orthorhombic Sc₆Fe₂Si in Immm
functional: r²SCAN
d_NN(Fe–Fe): 2.14 Å
minimum Sc–Fe interatomic distance: 2.60 Å
minimum Sc–Si interatomic distance: 2.84 Å

rhombohedral Sc₃Zr₃TaN₈ in R3̄m
functional: r²SCAN
bulk elastic modulus: 216 GPa

cubic La₃MgO in Pm3̄m
functional: r²SCAN, for the best-conducting or the mean polarisation
remark: above a zero of ε1 at 1.40 eV that is too damped to count
lowest plasmon energy (best-conducting or mean polarization): 5.52 eV

monoclinic palladium(II) selenite (100) surface in P2₁/m, outermost layer Se, subsurface 3 O
functional: r²SCAN+rVV10
surface energy per unit area: 0.69 J m⁻²

orthorhombic AgCu₂PS₄ in Pmn2₁
functional: r²SCAN
slope of E_g(T) at room temperature from lattice expansion alone: -0.16 meV/K
implicit (lattice dilation) part of the zero-point bandgap correction: -32 meV
lattice-expansion term of the band-gap renormalisation at room temperature: -62 meV

cubic PdZn₇ in Fm3̄m
functional: HSE
DOS near E_F (about ±0.4 eV): 0.194 states/eV per atom

Ru2As3P in Pm, electrons
functional: HSE06 with spin–orbit coupling
Seebeck coefficient at 900 K and a carrier concentration of 1e+18 cm⁻³: -330 μV K⁻¹
Seebeck coefficient at 900 K and a carrier concentration of 1e+19 cm⁻³: -452 μV K⁻¹
Seebeck coefficient at 900 K and a carrier concentration of 1e+20 cm⁻³: -264 μV K⁻¹
Seebeck coefficient at 900 K and a carrier concentration of 1e+21 cm⁻³: -113 μV K⁻¹

Co2Ni6Rh in C2/m
functional: r²SCAN
elastic shear modulus: 95.0 GPa
modulus of elasticity in tension: 249 GPa
Poisson ratio: 0.31
volumetric mass density: 9.58 g cm⁻³
incompressibility K: 221 GPa
A_U: 1.9

beta-gallia, zinc on the gallium site paired with magnesium on the gallium site (ZnGa–MgGa)
functional: PBE0
remark: the host may rearrange around Mg_Ga–Zn_Ga(+1)
(+1/0) thermodynamic transition level above the valence band edge: 1.07 eV

tetragonal HfCoRh₂ in P4/mmm
functional: r²SCAN
absorptive part of the interband relative permittivity at 0.5 eV: 16
absorptive part of the interband relative permittivity at 0.75 eV: 25
absorptive part of the interband relative permittivity at 1 eV: 34
absorptive part of the interband relative permittivity at 1.25 eV: 24
absorptive part of the interband relative permittivity at 1.5 eV: 15
absorptive part of the interband relative permittivity at 2 eV: 20

orthorhombic Rb₂TiSb₂ in Ibam
functional: r²SCAN+rVV10
effective hole mass along the crystallographic c axis: 0.15 m_0
m_h* (∥ b): 2.1 m_0
hole effective mass along the a axis: 9.2 m_0

monoclinic Cs₄Rb₂AuO in Cm
functional: r²SCAN
mean Bader basin volume V_Bader of Cs: 57.5 Å3
mean Bader basin volume V_Bader of Rb: 90.0 Å3
mean Bader basin volume V_Bader of Au: 63.5 Å3
mean Bader basin volume V_Bader of O: 23.6 Å3

orthorhombic YInTe₃ in Ama2
functional: r²SCAN+rVV10 and r²SCAN
conduction-band Fröhlich electron–phonon coupling constant: 0.685
stabilisation energy of the electron polaron: 15 meV
electron polaron mass: 0.36 m_0
Frohlich coupling strength for holes: 0.765
polaronic binding energy of a hole: 16 meV
polaron mass for holes: 0.41 m_0

Sc3Cu4Si2 in P-62m, (10-10) surface, 16.4 Å film
functional: r²SCAN
surface energy per unit area: 1.88 J m⁻²

orthorhombic ordered In₁.₅Ga₀.₅NAs in Cmm2, neutral antisite arsenic on the nitrogen sublattice (AsN), 32-atom cell, from the pure elements
functional: r²SCAN
energy of formation: -1.06 eV

trigonal Hg₃SSe₂ in P3m1, -0.8% uniaxial strain along [11-20]
functional: Stillinger-Weber (force field)
remark: without LO-TO splitting
maximum zone-center phonon frequency (no LO-TO splitting): 339 cm⁻¹

NaEuTlSn in F-43m
functional: r²SCAN
Eu spin moment magnitude (with SOC): 6.84 μ_B

hexagonal Sc₂Co₃Rh in P6₃/mmc
functional: r²SCAN
C_abs/V of a small sphere in water (400–700 nm): 11 μm²/μm³
C_abs/V of a small sphere in water (700–1350 nm): 4.5 μm²/μm³

monoclinic ordered InSn₀.₅Ge₀.₅Te₂ in P2/m
functional: r²SCAN
DOS near E_F (about ±0.2 eV): 0.404 states/eV per atom
Voigt–Reuss–Hill shear modulus: 17.95 GPa
isotropic Young's modulus in the Voigt–Reuss–Hill (VRH) scheme: 47.68 GPa
Voigt-Reuss-Hill Poisson ratio ν_VRH: 0.329
aggregate compressional wave velocity V_P: 3.294 km/s
shear sound speed (polycrystalline): 1.665 km/s

triclinic C₁₆H₁₈N₂O₉ in P1
functional: r²SCAN+rVV10
C11: 16.6 GPa
C12: 11.7 GPa
C13: 8.7 GPa
C22: 39.4 GPa
C23: 13.4 GPa
C33: 56.5 GPa

MgRh2Zn in Fm-3m
functional: r²SCAN
Re ε_r at 633 nm wavelength: -2.8
imaginary relative permittivity (2nk) at 633 nm: 9.0

ScMgIr4Ga2 in P4/mmm
functional: r²SCAN
elastic shear modulus: 106 GPa
modulus of elasticity in tension: 273 GPa
Poisson ratio: 0.28
volumetric mass density: 14 g cm⁻³
incompressibility K: 211 GPa
A_U: 0.05

triclinic C₃₂H₃₆Cl₂N₄O₄Ru in P1̄
functional: r²SCAN+rVV10
magnitude of C_Q(Cl): 28.5 MHz
highest-frequency Cl NQR line: 14.4 MHz

monoclinic silver fluorosilicate in C2/m
functional: HSE
computed electronic band gap: 4.56 eV